r2SCAN gives WNi2Rh6 (space group C2/m) an elastic stiffness constant C44 of 173 GPa, an elastic stiffness constant C55 of 117 GPa, an elastic stiffness constant C66 of 174 GPa, an elastic stiffness constant C15 of 33.9 GPa, an elastic stiffness constant C25 of -5.9 GPa and an elastic stiffness constant C35 of -45.4 GPa.
r2SCAN predicts that BaH2 (space group Pnma) has an elastic stiffness constant C11 of 47.4 GPa, an elastic stiffness constant C12 of 17.2 GPa, an elastic stiffness constant C13 of 16.8 GPa, an elastic stiffness constant C22 of 58.8 GPa, an elastic stiffness constant C23 of 25.2 GPa and an elastic stiffness constant C33 of 58.5 GPa.
r2SCAN gives Y5GeAs4 (space group I4/m) an elastic stiffness constant C16 of 21.1 GPa.
r2SCAN predicts that vanadium dihydride (VH2) (space group I4/mmm) has an elastic stiffness constant C11 of 257 GPa, an elastic stiffness constant C12 of 70.7 GPa, an elastic stiffness constant C13 of 54.0 GPa, an elastic stiffness constant C33 of 243 GPa, an elastic stiffness constant C44 of 46.0 GPa and an elastic stiffness constant C66 of 56.1 GPa.